At the r2SCAN+rVV10 shifted to the HSE06 gap level, rhombohedral Ag₃BiSe₃ (R3c) shows a refractive index perpendicular to the c axis at 589 nm of 4.16 and a refractive index at 589 nm for light polarized along c of 4.33.